Computed values

formula, space group, method, result
Na2Ti3Cl8, R-3m, SevenNet-0 (machine-learned potential), "volume of the conventional unit cell (hexagonal axes, Z = 3) 928.2 Å³; volume per atom 23.80 Å³"
PaAu2Sn, P63/mmc, r²SCAN, unit cell volume (8 atoms) 179.7 Å³
Na2BiInTe4, P2/m, PBEsol, unit-cell volume 247.1 Å³; number of atoms in the cell 8; volume per atom 30.89 Å³
Sn4S5, I4/m, MACE-MPA-0 (machine-learned potential), volume of the unit cell (18 atoms) 447.0 Å³; volume per atom 24.83 Å³